Computed values

When MoSi [Pm-3m] is calculated with r2SCAN, the density of states within about 0.2 eV of the Fermi energy is 1.136 states/eV per atom and the mean magnitude of the group velocity on the Fermi surface is 4.497 10⁵ m/s.